## Cu₃Ni₃Sn₂ in Pm, no. 6
DFT-r2SCAN results
conventional cell volume: 105.6 Å³
number of atoms in the cell: 8

## GeMn₂SiY in I4mm, no. 107
DFT-r2SCAN results
remark: doubtful
cell volume (10 atoms): 163.7 Å³
volume per atom: 16.37 Å³

## AlCu₄Ti₂W in P2₁/m, no. 11
DFT-r2SCAN results
unit cell volume (Z = 2): 221.3 Å³
volume per atom: 13.83 Å³

## Hf₂LaNaO₆ in P4/mmm, no. 123
DFT-PBEsol results
unit cell volume (10 atoms): 134.1 Å³

## Sr2CuMnO3Se in P4/nmm
SOGGA results
volume of the unit cell (Z = 2): 236.8 Å³

## rhombohedral perovskite lanthanum gallate
r²SCAN+rVV10 results
volume of the conventional unit cell (hexagonal axes, 30 atoms): 350.4 Å³

## AuPd₄ in R3̄m, no. 166
DFT-r2SCAN results
unit cell volume (hexagonal axes, Z = 3): 231.6 Å³

## VIr in Cmmm
DFT-r2SCAN results
volume of the unit cell: 219.2 Å³
number of atoms in the cell: 16
volume per atom: 13.70 Å³

## CdHg₂S₄Zn in I4̄, no. 82
CAM-B3LYP results
cell volume V: 389.6 Å³
number of formula units Z: 2

## HfNa₂Se₄Sn in P2/m, no. 10
r²SCAN+rVV10 results
cell volume: 195.0 Å³
number of formula units Z: 1

## Cs₂STe₂ in Pnma, no. 62
r²SCAN+rVV10 results
unit cell volume: 780.6 Å³
number of formula units Z: 4
volume per atom: 39.03 Å³

## As₃Ga₅NP in Cm, no. 8
DFT-HSE06 results
unit cell volume (Z = 2): 392.4 Å³

## NbPt2Al in P4/mmm
DFT-HSE06 results
cell volume: 60.26 Å³
number of atoms in the cell: 4

## CSi₃ in P4̄m2, no. 115
DFT-PBEsol results
unit cell volume (4 atoms): 58.31 Å³

## A15 AuTa₃ in Pm3̄n, no. 223
MACE-MPA-0 (machine-learned potential) results
cell volume (8 atoms): 138.9 Å³

## Al₂InN₄Sc in I4̄, no. 82
PET-OMAD-S (machine-learned potential) results
volume of the conventional unit cell: 199.5 Å³
number of formula units Z: 2
volume per atom: 12.47 Å³

## Al₃MoNi₂ in P4/mmm, no. 123
optB88-vdW results
cell volume: 78.70 Å³
number of atoms in the cell: 6

## rock-salt strontium sulfide
OFR2 results
conventional cell volume: 214.1 Å³
number of atoms in the cell: 8

## CuAl2Ru2 in P4/m
PET-OMat-S (machine-learned potential) results
unit cell volume: 134.6 Å³
number of atoms in the cell: 10

## face-centered cubic aluminum
OFR2 results
unit-cell volume: 63.46 Å³
number of atoms in the cell: 4

## GaLaSe₂ in P2₁, no. 4
PET-MAD-S 1.6 (machine-learned potential) results
cell volume V (8 atoms): 206.5 Å³
volume per atom: 25.81 Å³

## AuAg2In in P3m1
RPBE results
unit cell volume: 81.30 Å³
number of atoms in the cell: 4

## Be4Se3O in P-43m
DFT (LDA) results
unit cell volume (Z = 1): 107.9 Å³

## WRu2Co3 in P3m1
MACE-MPA-0 (machine-learned potential) results
unit cell volume (Z = 1): 77.70 Å³